DFT results

Within r2SCAN+rVV10, bismuth phosphide (BiP) (C2/m) is found to have a unscreened plasma energy of free electrons of 5.76 eV, a least unscreened plasma energy over polarisations of 1.28 eV, a lowest plasmon of 15.18 eV, a plasmonic quality −ε1/ε2 at 633 nm of 0.34 and a sunlight absorbed by an opaque piece of 36 %.